First-principles data

r2SCAN+rVV10 run on Mn2MoS2Se4 (P3m1) finished: volume of the unit cell (9 atoms) = 183.8 Å³, volume per atom = 20.42 Å³
r2SCAN run on LaRh3B (Pm-3m) finished: volume of the unit cell = 77.20 Å³, number of formula units Z = 1
r2SCAN run on TiNb (Pmmn) finished: volume of the unit cell = 71.69 Å³, number of formula units Z = 2
LDA run on aluminum nitride (P-6m2, hexagonal) finished: volume of the unit cell (Z = 2) = 44.50 Å³, volume per atom = 11.12 Å³